Calculated properties

- Ba8SbP3 [Amm2]: DFT-LDA (remark: doubtful: it includes the strain energy of another functional's geometry) enthalpy of mixing ΔH_mix from the I4/mmm end members Ba2Sb and Ba2P 17.94 meV per atom